First-principles data

monoclinic InO8Sc3Sr2 in Cm, no. 8, +2.25% biaxial strain in the (100) plane by B3LYP -> lowest optical phonon at the zone centre (negative if imaginary) 59.81 cm⁻¹
TaNO in I41md, +0.75% biaxial strain in the (001) plane by DFT-PBEsol -> lowest optical phonon at the zone centre (negative if imaginary) 89.74 cm⁻¹, mean electronic relative permittivity 7.542, long-wavelength refractive index (mean over directions) 2.746